| compound | symmetry | system | functional | adsorption energy of OH by HSE06 [eV] |
|---|---|---|---|---|
| InGa2AlO6 | P-1 | (100) surface, slab: large | the study of adsorption in HSE06 (starting from r²SCAN's structures) | 2.39 |